Simulation summary

1. Na2ErI4F [Immm, No. 71]: r²SCAN (remark: 4f moments left out) magnetic moment per formula unit 0.00 μB
2. UFeB4 [Cmmm]: r²SCAN magnetic moment per formula unit 0.00 μB